Simulation summary

formula & symmetry & method & bulk/shear modulus ratio & longitudinal wave velocity [km s⁻¹] & transverse speed of sound [km s⁻¹] & mean acoustic wave velocity [km s⁻¹] & Debye characteristic temperature [K] & minimum lattice thermal conductivity κ$_{min}$ [W/mK] \\
\hline
AgCa$_2$S$_4$Y & P2/m, No. 10 & r2SCAN & 1.97 & 5.48 & 3.02 & 3.36 & 356 & 0.81 \\